Simulation summary

* Ba2Pd6CuSi (C2/m, No. 12): r2SCAN meta-GGA field gradient Vzz (Ba) -1.97 ×10²¹ V/m², field gradient's asymmetry (Ba) 0.77, quadrupole coupling size (Ba) 11.2 MHz, highest NQR line (Ba) 6.14 MHz, field gradient Vzz (Cu) -5.12 ×10²¹ V/m², field gradient's asymmetry (Cu) 0.17
* LaCu6Ga4 (P-6m2, No. 187): r2SCAN meta-GGA plasma frequency 5.12 eV, rms Fermi velocity 6.60 ×10⁵ m/s, resistivity times mean free path 13.6 ×10⁻¹⁶ Ω m², lowest plasma frequency 4.72 eV, highest plasma frequency 5.84 eV, resistivity times mean free path along best axis 9.86 ×10⁻¹⁶ Ω m²
* LaMoN3 (R3c), holes: HSE06 + SOC Seebeck coefficient at 600 K (doping 1e+18 per cm³) 716 μV/K, Seebeck coefficient at 600 K (doping 1e+19 per cm³) 517 μV/K, Seebeck coefficient at 600 K (doping 1e+20 per cm³) 322 μV/K, Seebeck coefficient at 600 K (doping 1e+21 per cm³) 150 μV/K
* C8H9NS (P21/c, No. 14): r2SCAN+rVV10 mean Bader basin volume (C) 10.4 Å³, mean Bader basin volume (H) 5.8 Å³, mean Bader basin volume (N) 15.8 Å³, mean Bader basin volume (S) 31.6 Å³
* Pt4Sn12Bi (Im-3, No. 204): r2SCAN meta-GGA colour CIELAB (L*) 84, colour CIELAB (a*) 1, colour CIELAB (b*) -1, colour CIELAB (C*) 1
* rock-salt magnesium oxide, Ti interstitial (Ti_{i}): DD-RSH-CAM (remark: further charges may be stable) transition level above valence band (+2/+1) 6.71 eV, transition level below conduction band (+2/+1) 1.86 eV
* Nd3CuGeS7 (P63), (11-20) surface, ending in half a plane of Cu2Ge2S2 over 2 S: r2SCAN meta-GGA outer atoms move out from slab middle (Cu) -0.29 Å, outer atoms move out from slab middle (S) -0.29 Å, outer atoms move out from slab middle (Ge) -0.97 Å
* Ba(AsF6)F (P-1, No. 2), vacant F site (VF), 2i, frac. coords. 0.29 0.58 0.6, growth conditions minimizing the defect's E_form: r2SCAN with HSE06 band edges (remark: further charges may be stable) formation energy with Fermi level at valence band top (charge +1) -3.04 eV